Simulation summary

GGA-PBE predicts that BaCaSb [I4/mmm] has a cell volume V of 455.3 Å³, a number of atoms in the cell of 12 and a volume per atom of 37.94 Å³.

r2SCAN+rVV10 gives ScTe₂ [Immm] a cell volume (12 atoms) of 324.0 Å³.

r2SCAN+U+rVV10 gives MnCl2 [P-3m1] a cell volume V (3 atoms) of 68.46 Å³.

EAM (force field) gives CoAg6Cu5 [Immm] a cell volume V of 355.1 Å³, a number of formula units Z of 2 and a volume per atom of 14.80 Å³.

r²SCAN predicts that HfTcTi₂ [Immm] has a unit cell volume of 139.2 Å³ and a number of atoms in the cell of 8.

PET-OMat-S (machine-learned potential) gives As₄AuZr₂ [P4̄m2] a volume of the conventional unit cell (Z = 1) of 139.4 Å³.

r²SCAN predicts that CoMn₃Nb₂ [R3̄m] has a unit cell volume (hexagonal axes, 18 atoms) of 229.7 Å³ and a volume per atom of 12.76 Å³.

HSE gives Ag₂Al₂O₃S [Pc] a unit cell volume of 236.3 Å³ and a number of atoms in the cell of 16.

r²SCAN predicts that BaF₂ [P6̄2m] has a unit-cell volume (Z = 3) of 159.8 Å³ and a volume per atom of 17.75 Å³.

GGA-PBEsol predicts that AgAl₂In₃Se₈ [P4̄] has a unit cell volume of 366.5 Å³ and a number of atoms in the cell of 14.

GGA-PBEsol gives S₃SnZr [Pnma] a unit cell volume of 462.2 Å³ and a number of atoms in the cell of 20.

r2SCAN+rVV10 gives PdSSe [P2₁] a conventional cell volume (Z = 2) of 123.5 Å³.

r2SCAN+rVV10 gives CdZnSn2As4 [I-4] a unit cell volume of 422.9 Å³, a number of formula units Z of 2 and a volume per atom of 26.43 Å³.

r2SCANh predicts that W2O5I2 [C2/c] has a volume of the conventional unit cell (36 atoms) of 733.3 Å³ and a volume per atom of 20.37 Å³.

PBEsol+U predicts that ZrSiO4 [F-43m] has a unit-cell volume (24 atoms) of 558.4 Å³.

r²SCAN gives AsIn₃P₂ [P3m1] a cell volume V (Z = 1) of 159.8 Å³.

r2SCAN+rVV10 gives CaO₈Sb₂Sr₂Zn₂ [I4/mmm] a unit-cell volume of 427.0 Å³ and a number of atoms in the cell of 30.

r²SCAN gives BSe₃Tl [Cc] a volume of the conventional unit cell (20 atoms) of 503.0 Å³.

r2SCAN+rVV10 predicts that rock salt FK has a cell volume V of 147.2 Å³ and a number of atoms in the cell of 8.

GGA-PBEsol predicts that Au₃Pd₄ [I4/mmm] has a unit cell volume of 219.8 Å³ and a number of formula units Z of 2.

r2SCAN+rVV10 gives NaI·H2O [Pmma] a unit cell volume of 183.1 Å³ and a number of formula units Z of 2.

vdW-DF-C09 predicts that NbO₂Sr [R3̄m] has a unit cell volume (hexagonal axes, Z = 3) of 155.1 Å³.

PBEsol0 gives SnZnSe2 [I-42d] a unit cell volume of 395.1 Å³, a number of formula units Z of 4 and a volume per atom of 24.69 Å³.

r²SCAN predicts that AgGaO₄Zn₂ [Aem2] has a unit cell volume of 406.1 Å³ and a number of atoms in the cell of 32.

GGA-PBEsol predicts that Be₅Hf [P6/mmm] has a conventional cell volume (Z = 1) of 60.06 Å³.

r2SCAN+rVV10 gives CSe2 [Pa-3] a conventional cell volume (Z = 4) of 353.1 Å³ and a volume per atom of 29.42 Å³.

r²SCAN predicts that CaCu₂Sn₂ [C2/m] has a conventional cell volume of 211.2 Å³ and a number of formula units Z of 2.

MACE-MPA-0 (machine-learned potential) gives Al₃BaZn [I4mm] a volume of the unit cell of 230.1 Å³ and a number of atoms in the cell of 10.

r2SCAN+SOC gives GaPd₅Zr [P4/mmm] a unit cell volume (Z = 1) of 112.7 Å³.

GGA-PBE predicts that O₆Pb₂RuZr [Pmm2] has a unit cell volume of 139.0 Å³ and a number of formula units Z of 1.

revPBE+D3 gives wurtzite SZn [P6₃mc] a volume of the unit cell (4 atoms) of 78.66 Å³.

HSE predicts that marcasite-type As₂Ru [Pnnm] has a volume of the conventional unit cell of 99.12 Å³ and a number of atoms in the cell of 6.